Simulation summary

With r2SCAN, we obtain for Ti2NH (P-421m) a total spin moment of 0.00 μB/formula unit.

With MS2, we obtain for CdCl2-type CoCl<sub>2</sub> a total spin moment per formula unit of 3.0 μB.

Calculations on Cs<sub>2</sub>TeSe<sub>2</sub> (Pmmn, orthorhombic) with r²SCAN+rVV10 yield a net magnetic moment of 0.00 μB/formula unit.

Calculations on the yttrium bismuth iron oxide YBi<sub>2</sub>FeO<sub>6</sub> (R3, rhombohedral) with r²SCAN+U yield a net moment of 0.00 μB/formula unit.

With PBE, we obtain for Y3Ni2Al7 (R-3m) a net magnetic moment of 0.00 μB/formula unit.

With r2SCAN, we obtain for the zinc beryllium oxide Zn<sub>3</sub>Be<sub>4</sub>O<sub>7</sub> (P2<sub>1</sub>, monoclinic) a total magnetic moment per formula unit of 0.00 μB.

With r²SCAN+rVV10, we obtain for GaOCl (Pmmn, orthorhombic) a total spin moment of 0.00 μB/formula unit.

With r²SCAN+rVV10, we obtain for the lithium silver neptunium chloride Li<sub>2</sub>AgNpCl<sub>8</sub> (P-1, triclinic) a net magnetic moment of 2.00 μB per formula unit.

With r2SCAN, we obtain for V5CrGe2 (P-4m2) a total magnetic moment of 0.00 μB/formula unit.

Calculations on Mg<sub>2</sub>TeSe (P6<sub>3</sub>/mmc, hexagonal) with r²SCAN+rVV10 yield a net magnetic moment of 0.00 μB per formula unit.

Calculations on the gadolinium niobium nitride Gd<sub>3</sub>Nb<sub>2</sub>N<sub>6</sub> (I4/mmm, tetragonal) with r2SCAN yield a magnetic moment of 0.00 μB/formula unit.

With r2SCAN, we obtain for intermetallic Zr<sub>6</sub>RuZn<sub>2</sub> (P-62c, hexagonal) a magnetic moment of 0.00 μB per formula unit.

Calculations on Pt<sub>4</sub>Sb<sub>3</sub>TeCl (Pm, monoclinic) with r2SCAN yield a total spin moment per formula unit of 0.00 μB.

Calculations on intermetallic Y<sub>5</sub>ScZn<sub>4</sub> (Pmmm, orthorhombic) with r2SCAN yield a total spin moment of 0.5 μB per formula unit.

With PBEsol, we obtain for intermetallic PdRuCo<sub>8</sub> (P2/m, monoclinic) (remark: another spin order may be lower) a net moment per formula unit of 13.51 μB.

With HSE06, we obtain for the palladium cobalt nickel oxide Pd<sub>2</sub>CoNiO<sub>4</sub> (C2/m, monoclinic) (remark: another spin order may be lower) a magnetic moment of 1.48 μB per formula unit.

Calculations on Ti<sub>3</sub>Cr<sub>2</sub>Si<sub>2</sub>C<sub>7</sub> (R3m, rhombohedral) with PBEsol (remark: another spin order may be lower) yield a total spin moment of 3.00 μB per formula unit.

With B3LYP, we obtain for Ca<sub>3</sub>CuZr<sub>4</sub>(AsO<sub>4</sub>)<sub>8</sub> (Fmm2, orthorhombic) (remark: the magnetic order is undecided) a net magnetic moment of 1.00 μB per formula unit.

Calculations on the barium platinum nickel oxide Ba<sub>2</sub>PtNiO<sub>6</sub> (Fm-3m, cubic) with OFR2 yield a magnetic moment of 4.00 μB per formula unit.

With HISS, we obtain for intermetallic W<sub>2</sub>FePt<sub>9</sub> (P4/mmm, tetragonal) (remark: another spin order may be lower) a total spin moment of 1.87 μB per formula unit.

With r²SCAN+rVV10, we obtain for C<sub>11</sub>H<sub>8</sub>Cl<sub>2</sub>CuN<sub>2</sub>O (P-1, triclinic) a total magnetic moment per formula unit of 1.0 μB.

With HSE06, we obtain for rhombohedral GeSe a total magnetic moment per formula unit of 0.00 μB.

With r²SCAN+U, we obtain for the zinc titanium oxide ZnTiO<sub>3</sub> (Imma, orthorhombic) a magnetic moment per formula unit of 0.00 μB.

Calculations on the cobalt nickel carbide Co<sub>3</sub>Ni<sub>3</sub>C (P-3m1, trigonal) with r2SCAN (remark: the magnetic order is undecided) yield a net magnetic moment of 7.75 μB/formula unit.